First-principles data

Ta2MnRh (P4/mmm, #123) / r2SCAN / imaginary part of the interband dielectric function at 0.5 eV: 52 / imaginary part of the interband dielectric function at 0.75 eV: 37 / imaginary part of the interband dielectric function at 1 eV: 37 / imaginary part of the interband dielectric function at 1.25 eV: 29 / imaginary part of the interband dielectric function at 1.5 eV: 25 / imaginary part of the interband dielectric function at 2 eV: 29
C3H3F3NNaO3S (Pnma, #62) / r²SCAN+rVV10 / calculated band gap of the monolayer: 6.32 eV / calculated minimum direct band gap of the monolayer: 6.54 eV
pseudocubic Si3P4 (P-43m, #215), O substituting for P (O_P) / r²SCAN with HSE06 band edges / (0/+) thermodynamic transition level above the valence band edge: 0.64 eV / (0/+) thermodynamic transition level below the conduction band edge: 0.38 eV / (-/0) thermodynamic transition level above the valence band edge: 0.95 eV / (-/0) thermodynamic transition level below the conduction band edge: 0.07 eV
As2TeSe2 (C2/m, #12), Mn substituting for As (Mn_As), 4i position, fractional coordinates 0.3, 0, 0.86 / r²SCAN+rVV10 with HSE06 band edges (remark: The perfect crystal gains by a distortion that a defect or a carrier set off in another calculation, so it is probably unstable at 0 K, and these numbers are for the undistorted form) / Franck-Condon shift dFC for capture of an electron by a center of charge 0: 0.27 eV / mean phonon energy of the q → q − 1 electron-capture transition with q = 0: 16 meV / lower bound on the Huang–Rhys factor S for electron capture in charge state 0: 17.2